With r²SCAN+rVV10, we obtain for orthorhombic C₇H₄EuO₅P (space group Pna2₁, no. 33) an effective valence band density of states (300 K) of 4.1e+20 per cm³, a ΔE to next VB (same spin) of 0.00 eV and an absolute VBM↑–VBM↓ separation of 0.00 eV.
With SG4, we obtain for rhombohedral In₄AlN₄As (space group R3m, no. 160) (uniaxial [0001] strain of -2.4%) a volume per atom of 16.2 Å3/atom.